PBEsol run on palladium zinc antimonide (Pd8Zn2Sb) (C2/m, no. 12) finished: unit-cell volume (Z = 2) = 325.5 Å³, volume per atom = 14.79 Å³
r2SCAN run on Ta6Mo2Rh intermetallic (C2/m, no. 12) finished: volume of the conventional unit cell = 304.0 Å³, number of formula units Z = 2
WC run on magnesium mercury selenide (MgHgSe2) (P3m1, no. 156) finished: cell volume V = 113.2 Å³, number of atoms in the cell = 4
r2SCAN run on cesium plutonium molybdenum oxide (CsPuMo2O8) (P-3m1, no. 164) finished: unit cell volume (12 atoms) = 263.2 Å³
MACE-MPA-0 (machine-learned potential) run on BAl6As6Sb (R3m, no. 160) finished: unit cell volume (hexagonal axes, Z = 3) = 963.9 Å³
r2SCANh run on GaIn4NAs4 (I-4, no. 82) finished: volume of the conventional unit cell = 479.0 Å³, number of formula units Z = 2
r2SCAN run on TaAl intermetallic (P213, no. 198) finished: unit cell volume = 137.0 Å³, number of formula units Z = 4
AM05 run on Li3In2 intermetallic (R-3m, no. 166) finished: conventional cell volume (hexagonal axes) = 280.8 Å³, number of atoms in the cell = 15
r2SCAN run on Ti2V2Mn intermetallic (I4/mmm, no. 139) finished: volume of the unit cell = 140.3 Å³, number of formula units Z = 2
PBEsol run on HfTiO4 (hafnium titanate) (P21, no. 4) finished: volume of the conventional unit cell (12 atoms) = 124.9 Å³, volume per atom = 10.41 Å³
PBE run on RuO2 (ruthenium(IV) oxide) (I41/amd, no. 141) finished: unit cell volume (Z = 4) = 148.6 Å³
r2SCAN run on Cr2CsOS2 (P4/mmm, no. 123) finished: volume of the conventional unit cell (6 atoms) = 119.0 Å³, volume per atom = 19.83 Å³
SevenNet-l3i5 (machine-learned potential) run on Ca2Rh3As (R-3m) finished: cell volume (hexagonal axes) = 328.4 Å³, number of atoms in the cell = 18, volume per atom = 18.24 Å³
PBEsol run on yttrium indium selenide (Y2In2Se) (C2/m, no. 12) finished: unit-cell volume (Z = 2) = 247.8 Å³
r2SCAN run on titanium tungsten ruthenium silicide (TiWRu2Si4) (P2/m, no. 10) finished: unit-cell volume (8 atoms) = 112.1 Å³
PBEsol run on Ga2NAs (P-4m2, no. 115) finished: volume of the unit cell (Z = 1) = 65.61 Å³
PBEsol run on GdO (gadolinium monoxide) (R3m, no. 160) finished: conventional cell volume (hexagonal axes) = 112.4 Å³, number of formula units Z = 3
r2SCAN+rVV10 run on titanium tantalum niobium nitride (TiTaNb5N7) (I4mm, no. 107) finished: unit cell volume (Z = 2) = 300.2 Å³, volume per atom = 10.72 Å³
LDA run on mercury cadmium telluride (HgCd5Te6) (Cm, no. 8) finished: volume of the conventional unit cell = 806.4 Å³, number of formula units Z = 2
PBEsol run on Ta4RhCo intermetallic (P4/mcc, no. 124) finished: unit cell volume = 190.7 Å³, number of atoms in the cell = 12, volume per atom = 15.89 Å³
AM05 run on zircon-type neodymium vanadate finished: cell volume V (24 atoms) = 345.6 Å³, volume per atom = 14.40 Å³
r2SCAN+U+rVV10 run on indium vanadium chloride (InVCl3) (P63/mmc, no. 194) finished: unit-cell volume (10 atoms) = 243.8 Å³, volume per atom = 24.38 Å³
PBEsol run on MnInSr2O5F (Pmmm, no. 47) (remark: not the ground state) finished: unit cell volume = 127.6 Å³, number of formula units Z = 1, volume per atom = 12.76 Å³
MS-B86bl run on manganese iron nitride (Mn5Fe3N2) (I4/mmm, no. 139) finished: unit cell volume = 234.3 Å³, number of atoms in the cell = 20